Calculated properties

Q: What does r2SCAN give for BiCsF2O in No. 12?
A: The total spin moment is 0.00 μB/formula unit.

Task: estimate the r2SCAN+rVV10 result for Cd2ZnTeO6 in P21/c.
Answer: total magnetic moment 0.00 μB/formula unit

Task: estimate the PBE result for hafnium tantalum telluride (HfTaTe) in No. 129.
Answer: magnetic moment 0.00 μB per formula unit

Q: What does r2SCAN give for intermetallic Sr8ZnIn2 in No. 12?
A: The net moment is 0.00 μB/formula unit.

Q: What does r2SCAN give for CaMn2O3 in Immm (remark: another spin order may be lower)?
A: The total spin moment is 10.00 μB per formula unit.

Task: estimate the r2SCAN result for MgBeS2 in I-42d.
Answer: total spin moment per formula unit 0.00 μB

Task: estimate the r2SCAN result for Sc3FeCo2 in P4/mmm.
Answer: magnetic moment per formula unit 2.56 μB

Task: estimate the r2SCAN result for iron nickel phosphide (Fe3NiP2) in No. 26 (remark: the magnetic order is undecided).
Answer: magnetic moment 4.09 μB/formula unit

Q: What does r2SCAN give for iron nickel platinum silicide (Fe4Ni3PtSi16) in No. 123?
A: The magnetic moment per formula unit is 0.00 μB.

Q: What does PBE0 give for MgB2O4 in Pbcn?
A: The magnetic moment is 0.00 μB per formula unit.

Task: estimate the r2SCAN result for Sr3Os2Tc2O12 in R32.
Answer: total spin moment 0.00 μB/formula unit

Q: What does r2SCAN+U give for cadmium cobalt tungsten oxide (Cd2CoWO6) in No. 14?
A: The magnetic moment per formula unit is 0.00 μB.

Q: What does r2SCAN give for Zn2Ru2O5 in Cmc21 (remark: the magnetic order is undecided)?
A: The net magnetic moment is 0.00 μB per formula unit.

Task: estimate the r2SCAN+rVV10 result for thallium tantalum sulfide (Tl3TaS4) in No. 217.
Answer: total magnetic moment 0.00 μB per formula unit

Q: What does r2SCAN give for magnesium hafnium silver boride (MgHfAgB3) in No. 164?
A: The magnetic moment per formula unit is 0.00 μB.

Task: estimate the r2SCAN result for indium titanium sulfide (InTi4S8) in No. 166.
Answer: total spin moment per formula unit 0.00 μB